At the DFT-r2SCAN level, the vacancy-H pair (v_{O}–H_{i}) in argutite (GeO2) shows a binding energy of the complex (energy cost of separating the pair) for v_{O} (q = +2) + H_{i} (q = +1) -> (v_{O}–H_{i}) (q = +3) of -0.50 eV.
According to PBE0, the C-Ca pair (C_{O}–Ca_{Zr}) in monoclinic ZrO2 (remark: C_O(+6) may not be converged) has a binding energy of the complex (energy cost of separating the pair) for C_{O} (q = +6) + Ca_{Zr} (q = -2) -> (C_{O}–Ca_{Zr}) (q = +4) of 3.09 eV.
According to DFT-r2SCAN, the Si-Si pair (Si_{Y}–Si_{Y}) in cubic Y2O3 has a binding energy of the complex (energy cost of separating the pair) for Si_{Y} (q = +1) + Si_{Y} (q = +2) -> (Si_{Y}–Si_{Y}) (q = +3) of 0.56 eV and a binding energy of the complex (energy cost of separating the pair) for Si_{Y} (q = +1) + Si_{Y} (q = +1) -> (Si_{Y}–Si_{Y}) (q = +2) of 0.70 eV.
According to PBE0, the F-O pair (F_{O}–O_{i}) in o-HfO2 (Pca2_1) (remark: the host may rearrange around F_O–O_i(+1)) has a binding energy of the complex (energy cost of separating the pair) for F_{O} (q = +1) + O_{i} (q = 0) -> (F_{O}–O_{i}) (q = +1) of 0.15 eV.